Calculated properties

Ca<sub>4</sub>Bi<sub>3</sub> [I-43d] | r2SCAN+rVV10 | cell volume: 882.6 Å³ | number of formula units Z: 4
Sc<sub>2</sub>TaTi<sub>3</sub>Fe<sub>6</sub> [I4mm] | HSE | cell volume: 325.5 Å³ | number of formula units Z: 2
MgMnCoPt [P4<sub>2</sub>/mmc] | MACE-MPA-0 (machine-learned potential) | cell volume (8 atoms): 113.0 Å³
GdCu<sub>3</sub>In<sub>3</sub> [Pmmn] | PBE+U | cell volume: 278.0 Å³ | number of atoms in the cell: 14
La<sub>3</sub>Al<sub>4</sub>Ge<sub>2</sub> [C2/m] | GGA-PBEsol | cell volume: 421.3 Å³ | number of atoms in the cell: 18 | volume per atom: 23.41 Å³
InGa<sub>3</sub>Te<sub>2</sub>Se<sub>2</sub> [R3m] | r2SCAN+D3(BJ) | cell volume (hexagonal axes): 685.2 Å³ | number of formula units Z: 3
KSb<sub>3</sub>O<sub>4</sub>Br<sub>2</sub> [Amm2] | r²SCAN | cell volume: 392.4 Å³ | number of formula units Z: 2 | volume per atom: 19.62 Å³
Nb<sub>2</sub>Ta<sub>3</sub>Mo<sub>4</sub> [P-3m1] | r²SCAN | cell volume: 151.1 Å³ | number of formula units Z: 1
chalcostibite copper antimony disulfide | r2SCAN+rVV10 | cell volume (Z = 4): 328.6 Å³
VRuCoSi3 [R3m] | SevenNet-0 (machine-learned potential) | cell volume (hexagonal axes): 258.6 Å³ | number of formula units Z: 3
TiMo<sub>2</sub>S<sub>6</sub> [P-31m] | r2SCAN+rVV10 | cell volume (9 atoms): 163.3 Å³ | volume per atom: 18.15 Å³
Cd<sub>3</sub>IrAu<sub>2</sub> [P4/mmm] | r²SCAN | cell volume: 107.7 Å³ | number of atoms in the cell: 6